LDA gives Sn3ZrS8 [P-3m1] a volume of the unit cell of 256.6 Å³ and a number of formula units Z of 1. r²SCAN+rVV10 predicts that Pu2NpRb2Se6 [C2/m] has a volume of the unit cell of 745.6 Å³, a number of atoms in the cell of 22 and a volume per atom of 33.89 Å³. r2SCAN predicts that ZnLa2O2 [I4/mmm] has a volume of the unit cell of 219.8 Å³ and a number of atoms in the cell of 10. PBE gives Au2Eu2BaAs2 [Immm] a volume of the unit cell of 382.6 Å³ and a number of atoms in the cell of 14. r2SCAN predicts that Fe4TiMg [F-43m] (remark: doubtful) has a volume of the unit cell of 326.8 Å³ and a number of formula units Z of 4. LDA predicts that alpha-cobalt [P63/mmc] has a volume of the unit cell (2 atoms) of 20.00 Å³. r2SCAN predicts that Al2Au2Sc [I4/mmm] has a volume of the unit cell (Z = 2) of 184.5 Å³ and a volume per atom of 18.45 Å³. optB86b-vdW predicts that NbF4 [I4/mmm] has a volume of the unit cell of 136.5 Å³ and a number of atoms in the cell of 10. PBE+D3(BJ) gives Mo3ReS7Se [P3m1] a volume of the unit cell (Z = 1) of 209.4 Å³. r2SCAN gives Co6MnSi [Amm2] a volume of the unit cell (Z = 2) of 178.1 Å³. r²SCAN+rVV10 predicts that AgSb2Te4 [R-3m] has a volume of the unit cell (hexagonal axes, Z = 3) of 627.5 Å³ and a volume per atom of 29.88 Å³. PBEsol gives Nb3TaCN3 [P3m1] a volume of the unit cell of 104.3 Å³ and a number of atoms in the cell of 8.